With r2SCAN, we obtain for Ba2Pd2In (No. 15) a unit-cell volume of 565.6 Å³, a number of atoms in the cell of 20 and a volume per atom of 28.28 Å³.
With HSE06, we obtain for Pb2Hg2S3Se (No. 166) a unit cell volume (hexagonal axes) of 578.7 Å³ and a number of formula units Z of 3.
With PBEsol, we obtain for NaScS2 (No. 160) a unit cell volume (hexagonal axes, 12 atoms) of 239.5 Å³.
With HSE06, we obtain for CaZn2O3 (No. 71) a volume of the unit cell of 139.8 Å³, a number of formula units Z of 2 and a volume per atom of 11.65 Å³.
With r2SCAN+rVV10, we obtain for CaIn2S4 (No. 70) a unit cell volume (Z = 32) of 5401 Å³.
Calculations on GeSi2 (C2/c) with Tersoff (force field) yield a unit cell volume (Z = 8) of 500.5 Å³.
Calculations on V2OF4 (No. 15) with r2SCAN+rVV10 yield a cell volume V (Z = 4) of 320.3 Å³.
With rev-vdW-DF2, we obtain for C2HgN2Se2 (No. 64) a cell volume V of 608.7 Å³, a number of formula units Z of 4 and a volume per atom of 21.74 Å³.
Calculations on NaCl-type CaSe with r2SCAN+D3(BJ)-ATM yield a volume of the conventional unit cell of 205.7 Å³, a number of atoms in the cell of 8 and a volume per atom of 25.71 Å³.
With PBE, we obtain for ZrNbCl6 (Fm-3m) a volume of the unit cell (Z = 4) of 966.1 Å³.
With r2SCAN, we obtain for Sr2Pt3CuZn4 (No. 115) a volume of the unit cell of 192.9 Å³ and a number of atoms in the cell of 10.
With r2SCAN+rVV10, we obtain for Na2BaThTe4 (No. 10) a conventional cell volume (Z = 1) of 284.9 Å³.
Calculations on ScMo6As2Se6 (No. 148) with r2SCAN yield a volume of the conventional unit cell (hexagonal axes) of 897.8 Å³ and a number of formula units Z of 3.
With r2SCAN, we obtain for BiPtS (Imma) a unit-cell volume of 265.9 Å³, a number of atoms in the cell of 12 and a volume per atom of 22.16 Å³.
With LDA, we obtain for PN (C2/m) (remark: doubtful: it relaxed to a cell whose proportions differ from the given one's by over 8%) a volume of the conventional unit cell of 142.0 Å³ and a number of formula units Z of 4.
Calculations on inverse perovskite Sc3InN with PBE yield a unit cell volume (5 atoms) of 88.98 Å³.
Calculations on ZrPdGa (No. 187) with r2SCAN yield a cell volume V of 52.08 Å³ and a number of formula units Z of 1.
Calculations on beta-RuP4 (No. 2) with r2SCAN yield a unit cell volume of 233.4 Å³ and a number of formula units Z of 3.
With r2SCAN, we obtain for CaRh2Zn3 (P6/mmm) a volume of the conventional unit cell (Z = 1) of 101.2 Å³ and a volume per atom of 16.86 Å³.
Calculations on CsO (No. 64) with r2SCAN yield a cell volume V of 420.1 Å³ and a number of atoms in the cell of 16.
Calculations on Cr2Mo5 (C2/m) with PBEsol yield a volume of the unit cell (Z = 2) of 199.0 Å³ and a volume per atom of 14.21 Å³.
Calculations on SiTi (No. 119) with PBE yield a volume of the unit cell (4 atoms) of 64.00 Å³.
Calculations on Mo3Re5 (No. 123) with r2SCAN yield a unit cell volume (8 atoms) of 121.2 Å³.
Calculations on Ti2RuAl (No. 123) with SevenNet-l3i5 (machine-learned potential) yield a unit cell volume (Z = 1) of 60.98 Å³ and a volume per atom of 15.24 Å³.